According to r²SCAN, cubic AsB (space group F4̄3m) has a volume of the conventional unit cell of 109.7 Å³, a number of atoms in the cell of 8 and a volume per atom of 13.71 Å³.
At the HSE06 level, trigonal PTi₆ (space group P3̄1m) shows a volume of the conventional unit cell (Z = 1) of 122.2 Å³.